First-principles data

SrCrHO2 (space group P4/mmm)
functional: DFT (r2SCAN)
volume: 11.0 Å³ per atom

lithium chromate (Li2CrO4) (space group R-3)
functional: DFT (r2SCAN)
density: 2.48 g/cm³
energy above competing phases: -101 meV/atom
cohesive energy: 4.71 eV/atom
experiment: density = 2.426 g/cm³ (phenacite structure)